Computed values

r2SCAN+rVV10 run on orthorhombic Sr3AlAs3 (Cmce) finished: elastic tensor component C44 = 28.5 GPa, elastic tensor component C55 = 22.8 GPa, elastic tensor component C66 = 24.5 GPa
r2SCAN run on FeRh6Zn (P4/mmm) finished: Drude plasma energy ħΩ_p = 4.47 eV, square root of the mean-square Fermi velocity = 3.34 ×10⁵ m/s, figure of merit ρ0λ = 9.28 ×10⁻¹⁶ Ω m², lowest plasma frequency ωp = 3.69 eV, maximum plasma frequency = 4.81 eV, ρλ along the most favorable axis = 8.17 ×10⁻¹⁶ Ω m²
HSE06 run on rhombohedral SrTcF6 (R-3) finished: calculated electronic band gap = 4.3 eV
r2SCAN run on triclinic AgCuPd2F8 (P-1) finished: elastic tensor component C45 = -3.1 GPa, elastic tensor component C46 = -1.9 GPa, elastic tensor component C56 = -1.4 GPa
r2SCAN+rVV10 run on (HfO2)0.72(WO3)0.28 glass (remark: a learned potential made the glass; this method failed its lab check; its conductivities tend to be low) finished: thermal conductivity at 600 K from Allen-Feldman theory = 0.798 W m-1 K-1
r2SCAN+rVV10 run on Pnma Sr3SiO(010) on R-3c TeO3(01-12) finished: separation work = 4.47 J m-2, closest atomic contact across the interface = 1.93 Å
r2SCAN run on rhombohedral BeW6O12 (R3) finished: formation energy per atom = -2.1 eV per atom
r2SCAN run on K2AgCr2O8·2H2O (P-1) finished: volume per atom = 13 Å³ per atom
PBEsol run on K2CaCdSb2 (P-4m2) (remark: doubtful) finished: orientationally averaged electronic relative permittivity εr,∞ = 8.804, isotropic average of the lattice thermal conductivity tensor at 300 K = 1.416 W m-1 K-1, in-plane (⊥ c) lattice thermal conductivity at 300 K = 1.717 W m-1 K-1, c-axis lattice thermal conductivity at 300 K = 0.813 W m-1 K-1, average lattice thermal conductivity of the isotopically pure crystal at 300 K = 1.424 W m-1 K-1, orientationally averaged refractive index in the long-wavelength limit = 2.967
r2SCAN+U run on Na2UF6 (P-3) finished: frequency of the highest phonon mode = 511 1/cm, maximum longitudinal phonon frequency at the Gamma point = 510 1/cm, ⟨ωph⟩ = 231 1/cm, Debye temperature from the mean phonon frequency = 444 K, maximum phonon gap = 29 1/cm, zero-point vibrational energy = 43.1 meV/atom
PBEsol run on orthorhombic CaMg2CdO4 (Cmmm), -3% equibiaxial strain in (001) (remark: doubtful: two programs disagree under PBEsol) finished: lowest zone-center optical phonon frequency (negative if imaginary) = 135.8 1/cm
r2SCAN run on monoclinic Ba3Sr2Ca8 (C2/m) finished: ΔE_hull = 92 meV/atom, crystal binding energy relative to isolated atoms = 1.94 eV per atom, density = 2.26 g/cc